Task: estimate the r²SCAN result for CuHfInS$_2$Se [Cmcm, orthorhombic] (remark: without LO-TO splitting).
Answer: highest-frequency Γ mode without LO–TO splitting 309 cm⁻¹

Task: estimate the r2SCAN+U result for LaMnO$_6$Te [C2/c, monoclinic] (remark: without LO-TO splitting).
Answer: highest-frequency Γ mode without LO–TO splitting 737 cm⁻¹

Task: estimate the LDA result for LaCoSn5 [P4/mmm] (remark: without LO-TO splitting).
Answer: highest-frequency Γ mode without LO–TO splitting 171 cm⁻¹

Q: What does r2SCAN+rVV10 give for sodium amidoborane [Pbca, orthorhombic] (remark: without LO-TO splitting)?
A: The highest-frequency Γ mode without LO–TO splitting is 3542 cm⁻¹.